First-principles data

ZnAlGaO4 in Imma by SCAN+rVV10 -> unit cell volume 274.6 Å³, number of atoms in the cell 28
La2Sb in I4/mmm by DFT (r2SCAN) -> unit cell volume 396.2 Å³, number of formula units Z 4, volume per atom 33.02 Å³
tetragonal BaMg4Ga2Si in P4/mmm by HSE12 -> unit cell volume 192.2 Å³, number of formula units Z 1
rhombohedral ZrVC2 in R-3m by optB86b-vdW -> unit cell volume (hexagonal axes, Z = 3) 130.2 Å³
orthorhombic SO2 in Ima2 by DFT (PBEsol) -> unit cell volume (24 atoms) 573.3 Å³
wurtzite ZnS by DFT (PBEsol) -> unit cell volume 76.69 Å³, number of formula units Z 2, volume per atom 19.17 Å³
Al3Nb3N8 in Pm by DFT (PBEsol) -> unit cell volume (Z = 1) 185.1 Å³
trigonal ZrPtS2Se2 in P-3m1 by r2SCAN+D3(BJ) -> unit cell volume 134.0 Å³, number of formula units Z 1, volume per atom 22.33 Å³